First-principles data

r2SCAN + SOC run on tetragonal GaRh2Ta2Sb in I-42d, conduction-band electrons (remark: The undoped crystal's own electrons and holes change the coefficient by 10 μV/K or more up to 10¹⁸ per cm³ at 900 K, and the second set's often at heavier doping and lower temperature too. Those values hang on the gap, and on giving electrons and holes the same relaxation time. HSE06 gives these bands a gap of 1.27 eV) finished: maximum PF/τ at 300 K = 7.1 ×10¹⁰ W/(m K² s), maximum PF/τ at 600 K = 19 ×10¹⁰ W/(m K² s), maximum PF/τ at 900 K = 28 ×10¹⁰ W/(m K² s)
r2SCAN run on monoclinic Ir6CoV3 in P2_1/m finished: calculated electronic band gap E_g with SOC included = 0.00 eV
r2SCAN run on monoclinic FeMnB in C2/m finished: largest atom-resolved magnetic moment = 2.55 μB, μ_0M = 0.00 T, magnitude of the spin polarization at the Fermi level = 0.00 %, energy of the lowest non-ferromagnetic order relative to the ferromagnetic state = -5 meV per magnetic atom
r2SCAN run on rhombohedral TlNa3F6 in R-3 finished: atomic volume = 14.8 Å3/atom
LDA run on tetragonal Zn3LaMg4 in P4/mmm finished: atomic volume = 21.1 Å3/atom
r2SCAN+rVV10 run on I-4 Ni3P(110) on P21/c As2Se3(010) finished: minimum atom–atom distance between film and substrate = 2.31 angstrom, interface dipole potential = 0.05 eV
HSE06 + SOC run on rhombohedral Nb3TiO6 in R-3, conduction-band electrons finished: Seebeck coefficient α for a doping density of 1e+18/cm³ at 900 K = -662 μV/K, Seebeck coefficient α for a doping density of 1e+19/cm³ at 900 K = -571 μV/K, Seebeck coefficient α for a doping density of 1e+20/cm³ at 900 K = -374 μV/K, Seebeck coefficient α for a doping density of 1e+21/cm³ at 900 K = -170 μV/K
r2SCAN run on monoclinic Mo2Y5S12 in C2/m finished: formation enthalpy = -1.76 eV atom⁻¹
r2SCAN+U run on Sr3CoTa2O9 in P-3m1 finished: energy above the convex hull = 0.0 meV/atom, calculated density = 7.08 g/cm³, spin-orbit-corrected formation energy per atom = -3.138 eV atom⁻¹
r2SCAN + SOC run on tetragonal In3Hg2Ag3Te8 in P-4, hole transport (remark: The undoped crystal's own electrons and holes change the coefficient by 10 μV/K or more up to 10¹⁸ per cm³ at 300 K, up to 10¹⁹ at 600 K and up to 10¹⁹ at 900 K, and the second set's often at heavier doping and lower temperature too. Those values, of which some even have their sign reversed, hang on the gap, and on giving electrons and holes the same relaxation time. r2SCAN usually makes a gap too narrow. HSE06 gives these bands a gap of 0.48 eV) finished: maximum PF/τ at 300 K = 4.9 ×10¹⁰ W/(m K² s), maximum PF/τ at 600 K = 14 ×10¹⁰ W/(m K² s), maximum PF/τ at 900 K = 23 ×10¹⁰ W/(m K² s)
r2SCAN+rVV10 run on Cu (111) bonded to YOF (0001) finished: film–substrate separation = 2.43 angstrom
r2SCAN+rVV10 with HSE06 band edges run on monoclinic Sn2Cd2AsP3 in C2, V_P defect, Wyckoff 4c, x = 0.25, y = 0.26, z = 0.74, in the chemical potential limit that most favors the defect (remark: further charges may be stable) finished: defect formation energy E^f for a mid-gap Fermi level = 1.38 eV